| Compound | Symmetry | Theory | Result |
|---|---|---|---|
| K₃La₂Sb₃ | Cmcm | r2SCAN+rVV10 | cell volume (32 atoms) 1352 Å³ |
| CrP2O7 | P21 | r2SCAN | cell volume 246.8 Å³; number of atoms in the cell 20 |
| K₄LiCuAsP | Cm | HSE06 | cell volume 455.2 Å³; number of atoms in the cell 16 |
| NiSnS₃ | R3m | rev-vdW-DF2 | cell volume (hexagonal axes) 277.1 Å³; number of atoms in the cell 15 |
| TaO₂ | P6₃/mmc | PBE+D3(BJ) | cell volume 74.82 Å³; number of formula units Z 2; volume per atom 12.47 Å³ |
| YInO3 | R-3 | HSE06 | cell volume (hexagonal axes, Z = 6) 407.1 Å³; volume per atom 13.57 Å³ |
| Cu2CdSiTe2S2 | C2 | r2SCAN | cell volume 371.2 Å³; number of formula units Z 2 |
| Ge₃P₄ | P31c | PBEsol | cell volume 595.4 Å³; number of formula units Z 4; volume per atom 21.27 Å³ |
| ThCr2Si2-type HoFe₂Si₂ | - | PBEsol | cell volume 143.5 Å³; number of atoms in the cell 10; volume per atom 14.35 Å³ |
| Rb₂CdPb | Cmcm | PBEsol | cell volume (16 atoms) 662.1 Å³ |
| Cs₄Ag₃SrF₁₂ | Im-3m | r2SCAN | cell volume 736.0 Å³; number of atoms in the cell 40 |
| dreyerite (BiVO₄) | - | LDA | cell volume 340.0 Å³; number of atoms in the cell 24; volume per atom 14.16 Å³ |